We ran HSE06 hybrid DFT on SrGeF (R-3m) and found that its calculated band gap is 1.09 eV. We ran HSE06 hybrid DFT on CaNb2Ru3 (P4/mmm) (remark: doubtful: it includes the strain energy of another functional's geometry) and found that its E_f is -0.34 eV/atom. We ran r²SCAN+U on Na2Mn3Cl8 (R-3m) and found that its elastic tensor component C11 is 49.2 GPa, its elastic tensor component C12 is 19.5 GPa, its elastic tensor component C13 is 15.0 GPa, its elastic tensor component C33 is 46.1 GPa, its elastic tensor component C44 is 6.5 GPa and its elastic tensor component C14 is -2.3 GPa. When Y2HfPd9 (P4/mmm) is calculated with r2SCAN meta-GGA, the electronic density of states at the Fermi level N(E_F) is 0.24 per eV per atom.